Simulation summary

Task: estimate the PBE+U result for Cs6NiO4 (P63mc) (remark: another spin order may be lower).
Answer: total magnetic moment per formula unit 2.00 μB

Task: estimate the DFT-r2SCAN result for Sc₂B₂N (No. 166).
Answer: total magnetic moment 0.00 μB/formula unit

Q: What does r²SCAN+U give for SrMn3O(PO4)3 (P21/m)?
A: The total magnetic moment is 0.00 μB per formula unit.

Task: estimate the r²SCAN+rVV10 result for KZrCl₁₄ (No. 1).
Answer: magnetic moment 1.00 μB/formula unit